DFT results

compound  space group  theory  result
Na₃AsS₃  No. 198  r2SCAN+rVV10  volume of the unit cell 605.9 Å³; number of formula units Z 4; volume per atom 21.64 Å³
In₃AlP₃As  No. 39  PET-OMAD-S (machine-learned potential)  volume of the unit cell 789.3 Å³; number of formula units Z 4
Nd3Fe3Si8  Immm  DFT-PBE  volume of the unit cell 459.5 Å³; number of formula units Z 2; volume per atom 16.41 Å³
Mn2SiTe4  Pccm  r2SCAN+rVV10  volume of the unit cell (14 atoms) 437.8 Å³
GdCo₃Si₂  No. 191  DFT-r2SCAN  volume of the unit cell (6 atoms) 81.00 Å³
KScTeSe  No. 1  DFT-HSE06  volume of the unit cell 352.6 Å³; number of atoms in the cell 12
Sr₂CuAu₃Sb₄  No. 115  r2SCAN+rVV10  volume of the unit cell (10 atoms) 247.1 Å³
Mo  Im-3m  SevenNet-0 (machine-learned potential)  volume of the unit cell (2 atoms) 31.78 Å³